Simulation summary

Ba8In8O19 [Cm] was studied in r2SCAN meta-GGA (remark: signs depend on the cell's orientation), where its piezoelectric constant d31 equals 3.2 pC/N, its piezoelectric constant d32 equals -5.0 pC/N, its piezoelectric constant d33 equals 0.0 pC/N and its piezoelectric constant d35 equals 2.5 pC/N.
AgZnInTe₃ [Cm, no. 8] was studied in r²SCAN+rVV10 and r²SCAN (remark: signs depend on the cell's orientation), where its piezoelectric constant d31 equals -0.6 pC/N, its piezoelectric constant d32 equals 0.7 pC/N, its piezoelectric constant d33 equals -0.6 pC/N and its piezoelectric constant d35 equals -1.6 pC/N.
BaAl2O4 [Ama2] was studied in r2SCAN meta-GGA (remark: signs depend on the cell's orientation), where its piezoelectric constant d15 equals -6.3 pC/N, its piezoelectric constant d24 equals -0.4 pC/N, its piezoelectric constant d31 equals 5.6 pC/N, its piezoelectric constant d32 equals 0.6 pC/N and its piezoelectric constant d33 equals -6.8 pC/N.
Within r²SCAN+U and HSE06, CuNi₂AsO₆ [R3, no. 146] (remark: signs depend on the cell's orientation) is found to have a piezoelectric constant d11 of -3.4 pC/N, a piezoelectric constant d14 of 5.2 pC/N, a piezoelectric constant d15 of -13.4 pC/N, a piezoelectric constant d22 of -2.5 pC/N, a piezoelectric constant d31 of 0.7 pC/N and a piezoelectric constant d33 of -5.3 pC/N.
Within r2SCAN meta-GGA, Cu₂InBSe₄ [I4̄, no. 82] (remark: signs depend on the cell's orientation) is found to have a piezoelectric constant d14 of -3.9 pC/N, a piezoelectric constant d15 of -0.9 pC/N, a piezoelectric constant d31 of -1.1 pC/N and a piezoelectric constant d36 of -0.8 pC/N.
Cs₂LiAsO₄ [Cmc2₁, no. 36] was studied in r2SCAN meta-GGA (remark: signs depend on the cell's orientation), where its piezoelectric constant d15 equals 2.2 pC/N, its piezoelectric constant d24 equals 6.8 pC/N, its piezoelectric constant d31 equals 0.2 pC/N, its piezoelectric constant d32 equals 0.5 pC/N and its piezoelectric constant d33 equals -0.2 pC/N.
Within r2SCAN meta-GGA, Ti3O3N2 [Cm] (remark: signs depend on the cell's orientation) is found to have a piezoelectric constant d11 of -0.6 pC/N, a piezoelectric constant d12 of -0.3 pC/N, a piezoelectric constant d13 of 1.3 pC/N, a piezoelectric constant d15 of 1.1 pC/N, a piezoelectric constant d24 of 1.8 pC/N and a piezoelectric constant d26 of 1.7 pC/N.
Within r2SCAN meta-GGA, yttrium calcium oxoborate [Cm, no. 8] (remark: signs depend on the cell's orientation) is found to have a piezoelectric constant d31 of 2.4 pC/N, a piezoelectric constant d32 of 3.2 pC/N, a piezoelectric constant d33 of -3.4 pC/N and a piezoelectric constant d35 of -1.8 pC/N.
K6MnTe4 [P63mc] was studied in r²SCAN+rVV10 and HSE06 (remark: signs depend on the cell's orientation), where its piezoelectric constant d15 equals 2.7 pC/N, its piezoelectric constant d31 equals 15.5 pC/N and its piezoelectric constant d33 equals -46.5 pC/N.
LaPtSbO₆ [P312, no. 149] was studied in r2SCAN meta-GGA (remark: signs depend on the cell's orientation), where its piezoelectric constant d14 equals 4.9 pC/N and its piezoelectric constant d22 equals -3.7 pC/N.